AlN(000$\bar{1}$) contacted by Ni$_4$B$_3$
functional: r2SCAN with HSE06 band edges
remark: this method failed its lab check
electron barrier height: 1.74 eV
hole barrier height: 3.86 eV

cubic antiperovskite Ca$_3$PN(110) covered by orthorhombic PtGe(101)
functional: r2SCAN+rVV10 with HSE06 band edges
remark: this method failed a lab check: a barrier's change between two metals on one substrate
electron barrier height: 1.43 eV
hole barrier height: 0.18 eV

AlN(0001) contacted by TiPt$_3$
functional: r2SCAN with HSE06 band edges
remark: this method failed its lab check
electron barrier height: 3.61 eV
hole barrier height: 2.00 eV

rhombohedral InGaZnO$_4$(11$\bar{2}$0) covered by tetragonal MoSi$_2$(001)
functional: r2SCAN+rVV10 with HSE06 band edges
remark: this method failed a lab check: a barrier's change between two metals on one substrate
electron barrier height: -0.24 eV
hole barrier height: 3.22 eV

In$_2$AsP(110) contacted by Ta
functional: r2SCAN with HSE06 band edges
remark: this method failed a lab check: a barrier's change between two contacts on one III–V crystal; this method failed a lab check: a barrier's change between two nitrides or other such compounds on Si or Ge
electron barrier height: 0.133 eV
hole barrier height: 0.618 eV

ZnO(11$\bar{2}$0) with an Au(111) overlayer
functional: r2SCAN+rVV10 with HSE06 band edges
electron barrier height: 0.79 eV
experiment: Au on ZnO: Schottky barrier for electrons = 0.65 eV ((0001) face, n-type)

Si(111) contacted by VSi$_2$, with segregated S
functional: r2SCAN with HSE06 band edges
remark: this method failed its lab check
electron barrier height: 0.40 eV
hole barrier height: 0.72 eV

Mo(110) on SnO2(110) (rutile structure)
functional: r2SCAN+rVV10 with HSE06 band edges
electron barrier height: -0.36 eV

Li$_2$O(111) with a TiN(001) overlayer
functional: r2SCAN+rVV10 with HSE06 band edges
electron barrier height: 3.15 eV

amorphous La0.6Al0.4O1.5 on 4H-SiC
functional: r2SCAN with hybrid band edges
remark: a learned potential made the glass; this method failed a lab check: barrier for electrons
band offset CBM(La$_{0.6}$Al$_{0.4}$O$_{1.5}$) − CBM(4H-SiC): 0.584 eV

ilmenite-type CaSnO$_3$(01$\bar{1}$2) covered by hexagonal Sc$_5$Ge$_3$(10$\bar{1}$0)
functional: r2SCAN+rVV10 with HSE06 band edges
remark: this method failed a lab check: a barrier's change between two metals on one substrate
electron barrier height: 0.49 eV
hole barrier height: 4.31 eV

amorphous Nb0.9Mg0.1O2.35 on GaN
functional: r2SCAN with hybrid band edges
remark: a learned potential made the glass; this method failed a lab check: barrier for electrons
band offset CBM(Nb$_{0.9}$Mg$_{0.1}$O$_{2.35}$) − CBM(GaN): 1.099 eV

S in place of Si at the interface of NiSi(010) on Si(001), 1.69×10¹⁴ per cm²
functional: r²SCAN
remark: a nearly equal site gives another shift; an idealized interface; this method failed its lab check
electron barrier height: 0.28 eV
φ$_B$,p: 0.50 eV

ScCu on H-terminated diamond(110)
functional: r2SCAN with HSE06 band edges
remark: this method failed its lab check
electron barrier height: 4.54 eV
hole barrier height: 0.76 eV

ZnO(0001) contacted by Sr
functional: r2SCAN with HSE06 band edges
remark: this method failed its lab check
electron barrier height: -1.13 eV
hole barrier height: 3.63 eV

Ge(111) contacted by CuGa$_2$
functional: r2SCAN with HSE06 band edges
remark: this method failed its lab check
electron barrier height: 0.71 eV
hole barrier height: -0.06 eV

Al on InAlP2(110)
functional: r2SCAN with HSE06 band edges
remark: this method failed a lab check: a barrier's change between two contacts on one III–V crystal; this method failed a lab check: a barrier's change between two nitrides or other such compounds on Si or Ge
electron barrier height: 1.03 eV
hole barrier height: 1.21 eV

Ni3Sn4 on In2AsP(001)
functional: r2SCAN with HSE06 band edges
remark: this method failed its lab check
electron barrier height: 0.05 eV
hole barrier height: 0.70 eV

Si(100) contacted by PdBi$_2$
functional: r2SCAN with HSE06 band edges
remark: this method failed its lab check
electron barrier height: 0.62 eV
hole barrier height: 0.50 eV

monolayer ZrNCl on a Co(10$\bar{1}$0) electrode
functional: r2SCAN+rVV10 with HSE06 band edges
remark: this method failed a lab check: a barrier's change between two contacts, against spectra
electron barrier height: 0.137 eV
hole barrier height: 2.74 eV

cubic Ar(110) covered by tetragonal HfH$_2$(101)
functional: r2SCAN+rVV10 with HSE06 band edges
remark: this method failed a lab check: a barrier's change between two metals on one substrate
electron barrier height: 3.13 eV
hole barrier height: 7.28 eV

NaF(110) with an Ir(001) overlayer
functional: r2SCAN+rVV10 with HSE06 band edges
electron barrier height: 3.90 eV

monolayer PdSe$_2$ on a TaSe$_2$ electrode
functional: r2SCAN+rVV10 with HSE06 band edges
remark: this method failed a lab check: a barrier's change between two contacts, against spectra
electron barrier height: 1.67 eV
hole barrier height: 0.571 eV

InP(100) contacted by Ru
functional: r2SCAN with HSE06 band edges
remark: this method failed a lab check: a barrier's change between two contacts on one III–V crystal; this method failed a lab check: a barrier's change between two nitrides or other such compounds on Si or Ge
electron barrier height: 0.310 eV
hole barrier height: 1.03 eV
experiment: Ru on InP: Schottky barrier for holes = 0.85 eV ((100) face, p-type, in hydrogen atmosphere)